* YMgPd6 (P4/mmm): DFT-HSE06 D(E) averaged from about 0.2 eV below to about 0.2 eV above EF 0.514 states/eV per atom
* NbNi4Ru (F-43m, no. 216): DFT-r2SCAN spectral reflectance R(λ) at 450 nm 62 %, spectral reflectance R(λ) at 550 nm 61 %, spectral reflectance R(λ) at 633 nm 62 %, spectral reflectance R(λ) at 650 nm 63 %
* YCoRu (Imma, no. 74), 99Ru Mössbauer spectrum: DFT-r2SCAN isomer shift (IS) at the Ru site relative to Ru metal 0.16 mm/s, Ru quadrupole coupling constant -0.20 mm/s, Ru-site Vzz -2.65 ×10²¹ V/m², EFG asymmetry parameter η at the Ru site 0.13
* Ca3Ni3PdO8 (R-3m, no. 166), calculated at 600 K: r2SCAN+U frequency below which phonons contribute 50% of κL 78 cm-1, frequency below which phonons contribute 90% of κL 209 cm-1